{"compound": "wurtzite copper(I) hydride", "system": "n-type carriers", "method": "HSE06 + spin-orbit coupling", "highest power factor over relaxation time (300 K) [×10¹⁰ W/(m K² s)]": 9.3, "highest power factor over relaxation time (600 K) [×10¹⁰ W/(m K² s)]": 26, "highest power factor over relaxation time (900 K) [×10¹⁰ W/(m K² s)]": 52}
{"compound": "SrMnB2O5", "space_group": "Pbca", "method": "r²SCAN+U shifted to the HSE06 gap", "onset of direct absorption at 1 per μm [eV]": 5.91, "calculated onset above band gap [eV]": 0.72, "onset of direct absorption at 10 per μm [eV]": 6.31, "direct absorption at 589 nm [per μm]": 0.00, "efficiency of an ideal solar cell 0.5 μm thick by direct absorption [%]": 0.0}
{"compound": "Rh2Sn6Ge", "space_group": "P-3m1", "system": "no spin", "method": "DFT (r2SCAN)", "formation energy [eV per atom]": -0.22}
{"compound": "CsCdBiBr6", "space_group": "P-31c", "method": "PBEsol+D3(BJ)", "calculated band gap [eV]": 3.45}
{"compound": "α-aluminum oxide", "system": "Cl_O-C_Al pair", "method": "DFT (r2SCAN)", "remark": "C_Al–Cl_O(-2) can rearrange into a lower defect; C_Al–Cl_O(-2) has rearranged away from the named sites; C_Al–Cl_O can rearrange into a lower defect", "transition level above valence band (0/-2) [eV]": 4.55}
{"compound": "indium monotelluride-I", "system": "+2.4% uniaxial strain along [001]", "method": "PET-OMat-S (machine-learned potential)", "energy relative to the unstrained cell [meV/atom]": 2.279, "uniaxial stress, positive in tension [GPa]": 0.892}
{"compound": "TlPr(SO4)2", "space_group": "R-3", "method": "DFT (r2SCAN)", "electron effective mass [electron masses]": 3.00}
{"compound": "Na2LiBe2H7", "space_group": "P-421m", "method": "DFT (r2SCAN)", "energy above hull [meV/atom]": 0.0, "cohesive energy [eV/atom]": 2.61, "density [g/cm³]": 1.07}
{"compound": "Ti2NbAl9", "space_group": "P-3m1", "method": "PET-OMAD-S (machine-learned potential)", "bulk modulus [GPa]": 104}
{"compound": "crystalline Os3Zn gate on ZrO2, interfacial oxygen 4.5 nm⁻²", "method": "r²SCAN with HSE06 band edges", "remark": "a learned potential made the glass; doubtful", "hole barrier [eV]": 2.977}
{"compound": "WOF3", "space_group": "P212121", "system": "(001) facet, top layer a half layer of F, then W, from the bulk band edges", "method": "hybrid DFT (HSE06)", "surface ionization energy [eV]": 7.38}
{"compound": "Cs2CeNp2S6", "space_group": "C2/m", "method": "hybrid DFT (HSE06)", "calculated least direct gap [eV]": 1.73}
{"compound": "Fe2Co3Ni2", "system": "slab model of the (100) surface, about 8 Å thick (on the ordered crystal's own axes), with Ru for the outermost Fe", "method": "DFT-LDA", "work function [eV]": 4.72}
{"compound": "AgHg2GaF8", "space_group": "C2/m", "method": "DFT (r2SCAN)", "electrons per atom (filled shells, Ga 4p)": 0.5, "band centre from the valence band top (filled shells, Ga 4p) [eV]": -5.53, "electrons per atom (filled shells, F 2p)": 5.6, "band centre from the valence band top (filled shells, F 2p) [eV]": -4.33}
{"compound": "ZnInGaO4 (indium gallium zinc oxide)", "space_group": "R3m", "system": "F_O, site 3a at 0 0 0.36", "method": "r²SCAN with HSE06 band edges", "remark": "further charges may be stable", "transition level below conduction band (+1/0) [eV]": 0.03}
{"compound": "Ni2AgS4", "space_group": "P2/m", "method": "DFT (r2SCAN)", "formation energy [eV per atom]": -0.31}